Simulation summary

formula	space group	theory	result
In3Al3N5Sb	P3m1	DFT-PBEsol	volume of the conventional unit cell 181.7 Å³; number of formula units Z 1; volume per atom 15.14 Å³
InLuCs2I6	I4/mmm	SevenNet-l3i5+D3(BJ) (machine-learned potential)	volume of the conventional unit cell 972.9 Å³; number of formula units Z 2